Q: What does DFT (r2SCAN) give for tetragonal PbBF₅ (P4/nmm)?
A: The unit cell volume (Z = 2) is 252.8 Å³.

Task: estimate the DFT (r2SCAN) result for cubic OsSb₃ (osmium antimonide) (Im3̄).
Answer: unit cell volume (32 atoms) 821.8 Å³

Q: What does DFT (PBE) give for tetragonal Bi₂O₂Te (I4/mmm)?
A: The unit cell volume is 207.6 Å³ and the number of formula units Z is 2.

Q: What does GFN1-xTB (tight binding) give for tetragonal In₄As₂PSb (I4̄)?
A: The unit cell volume (16 atoms) is 465.4 Å³.

Task: estimate the rev-vdW-DF2 result for HfZr3STe7 (P3m1).
Answer: unit cell volume 346.4 Å³ and number of formula units Z 1

Task: estimate the DFT (r2SCAN) result for ZnGaO(AsO4) (C2/c).
Answer: unit cell volume 380.8 Å³, number of atoms in the cell 32 and volume per atom 11.90 Å³

Task: estimate the DFT (r2SCAN) result for orthorhombic Mg-Ni-Pt compound Mg₅NiPt₆ (Immm).
Answer: unit cell volume 360.2 Å³, number of formula units Z 2 and volume per atom 15.01 Å³

Task: estimate the r2SCAN+D3(BJ) result for LaAlF6 (Fm-3m).
Answer: unit cell volume 565.0 Å³ and number of atoms in the cell 32

Q: What does r2SCAN+rVV10 give for rhombohedral Y₈Te₃Se₃S (R3̄m)?
A: The unit cell volume (hexagonal axes) is 1215 Å³ and the number of atoms in the cell is 45.

Q: What does DFT (PBEsol) give for rhombohedral Ga₂SbCl (R3̄m)?
A: The unit cell volume (hexagonal axes, Z = 3) is 286.1 Å³ and the volume per atom is 23.84 Å³.

Q: What does GFN1-xTB (tight binding) give for trigonal GaAlAs₂ (gallium aluminum arsenide) (P3m1)?
A: The unit cell volume is 273.7 Å³ and the number of atoms in the cell is 12.

Task: estimate the DFT (r2SCAN) result for Ruddlesden–Popper Ru₂Sr₃O₇ (Ccce).
Answer: unit cell volume 629.8 Å³ and number of formula units Z 4

Q: What does WC give for tetragonal Hf-Sc-Ag compound HfScAg₈ (P4/m)?
A: The unit cell volume is 172.7 Å³ and the number of atoms in the cell is 10.

Q: What does DFT (r2SCAN) give for antiperovskite AlLu₃C (Pm3̄m)?
A: The unit cell volume (5 atoms) is 104.9 Å³.

Task: estimate the DFT (PBEsol) result for orthorhombic HfNiP (hafnium nickel phosphide) (Pnma).
Answer: unit cell volume 161.7 Å³, number of atoms in the cell 12 and volume per atom 13.48 Å³

Task: estimate the DFT (r2SCAN) result for half-Heusler IrTaGe.
Answer: unit cell volume (Z = 4) 214.3 Å³

Q: What does DFT-LDA give for trigonal GeSi₃C₄ (P3m1)?
A: The unit cell volume is 84.66 Å³ and the number of atoms in the cell is 8.

Task: estimate the SevenNet-l3i5 (machine-learned potential) result for K2TaCl6 (Fm-3m).
Answer: unit cell volume 1063 Å³ and number of atoms in the cell 36

Task: estimate the BEEF-vdW result for Pt4ZnSn7 (P-43m).
Answer: unit cell volume (Z = 1) 278.4 Å³

Q: What does optB86b-vdW give for orthorhombic CsNdCuTe₃ (cesium neodymium copper telluride) (Cmcm)?
A: The unit cell volume (Z = 4) is 847.7 Å³.

Task: estimate the DFT (PBEsol) result for tetragonal B₂AsSb (P4̄m2).
Answer: unit cell volume 62.89 Å³, number of atoms in the cell 4 and volume per atom 15.72 Å³

Q: What does PET-OMat-S (machine-learned potential) give for Pd2GeSi (Pmn21)?
A: The unit cell volume (8 atoms) is 126.7 Å³ and the volume per atom is 15.84 Å³.

Q: What does PET-OMat-S (machine-learned potential) give for tetragonal Co-Au-Cu compound Co₂AuCu (P4/mmm)?
A: The unit cell volume (4 atoms) is 52.09 Å³.

Q: What does DFT (PBEsol) give for cubic PbSrTi₂O₆ (lead strontium titanium oxide) (Fm3̄m)?
A: The unit cell volume (40 atoms) is 477.0 Å³.

Task: estimate the PET-MAD-S 1.6 (machine-learned potential) result for tetragonal Y-Au-In compound YAu₂In (I4/mmm).
Answer: unit cell volume 168.9 Å³ and number of atoms in the cell 8

Q: What does vdW-DF-cx give for AlMnCu₂ Heusler alloy (Fm3̄m)?
A: The unit cell volume (Z = 4) is 202.1 Å³ and the volume per atom is 12.63 Å³.

Q: What does DFT (PBE) give for L12 FePt₃ (Pm3̄m) (remark: not the ground state)?
A: The unit cell volume is 59.96 Å³ and the number of formula units Z is 1.

Q: What does DFT (r2SCAN) give for Ti3GaC (Pm-3m)?
A: The unit cell volume (Z = 1) is 71.27 Å³ and the volume per atom is 14.25 Å³.

Q: What does DFT (r2SCAN) give for rhombohedral Mg₄PdO₆ (magnesium palladium oxide) (R3̄c)?
A: The unit cell volume (hexagonal axes, 66 atoms) is 709.7 Å³.

Q: What does hybrid DFT (HSE06) give for tetragonal Co-In-Cu compound CoIn₂Cu (P4/mmm) (remark: not the ground state; doubtful: it relaxed to a cell whose proportions differ from the given one's by over 8%)?
A: The unit cell volume (Z = 1) is 69.85 Å³ and the volume per atom is 17.46 Å³.

Q: What does SCAN give for tetragonal SnSi₃ (tin silicide) (P4̄m2)?
A: The unit cell volume is 92.97 Å³, the number of atoms in the cell is 4 and the volume per atom is 23.24 Å³.

Task: estimate the DFT (r2SCAN) result for rhombohedral Ni-Pt-Ga-Al compound Ni₃PtGa₃Al (R3).
Answer: unit cell volume (hexagonal axes) 310.1 Å³, number of formula units Z 3 and volume per atom 12.92 Å³